DFT results

CuMg2Se3 (space group P63/mcm) by r²SCAN → wavelength of the reflectance dip 530 nm, reflectance at the local minimum of the reflection spectrum 9 %
Ba2Zr6O13 (space group C2/m) by r²SCAN → wavelength of the reflectance dip 590 nm, reflectance at the local minimum of the reflection spectrum 11 %
Cs2TlTeSe (space group P21/m) by r²SCAN+rVV10 → wavelength of the reflectance dip 690 nm, reflectance at the local minimum of the reflection spectrum 15 %
LaAu4InAl2 (space group R-3m) by r²SCAN → wavelength of the reflectance dip 660 nm, reflectance at the local minimum of the reflection spectrum 57 %
Sc2TiRu2 (space group Cmmm) by r²SCAN → wavelength of the reflectance dip 460 nm, reflectance at the local minimum of the reflection spectrum 49 %
Cu2IrIn (space group P4/mmm) by r²SCAN → wavelength of the reflectance dip 510 nm, reflectance at the local minimum of the reflection spectrum 47 %
Sr3PtP4 (space group Immm) by r²SCAN → wavelength of the reflectance dip 400 nm, reflectance at the local minimum of the reflection spectrum 30 %
YZnAlGe2 (space group P3m1) by r²SCAN → wavelength of the reflectance dip 570 nm, reflectance at the local minimum of the reflection spectrum 43 %
Pt9AuAl2 (space group P4/mmm) by r²SCAN → wavelength of the reflectance dip 700 nm, reflectance at the local minimum of the reflection spectrum 62 %
La2Ru3Ge (space group R-3m) by r²SCAN → wavelength of the reflectance dip 450 nm, reflectance at the local minimum of the reflection spectrum 51 %
Ca3Ir4Sn4 (space group I-43m) by r²SCAN → wavelength of the reflectance dip 480 nm, reflectance at the local minimum of the reflection spectrum 36 %
VRhIr (space group Cmcm) by r²SCAN → wavelength of the reflectance dip 720 nm, reflectance at the local minimum of the reflection spectrum 66 %
ScAgZn14 (space group Amm2) by r²SCAN → wavelength of the reflectance dip 600 nm, reflectance at the local minimum of the reflection spectrum 73 %
Pd2TiIn (space group P4/mmm) by r²SCAN → wavelength of the reflectance dip 560 nm, reflectance at the local minimum of the reflection spectrum 49 %
Y3MgRh4 (space group R-3m) by r²SCAN → wavelength of the reflectance dip 400 nm, reflectance at the local minimum of the reflection spectrum 36 %
CaPtAl4 (space group Cmcm) by r²SCAN → wavelength of the reflectance dip 500 nm, reflectance at the local minimum of the reflection spectrum 56 %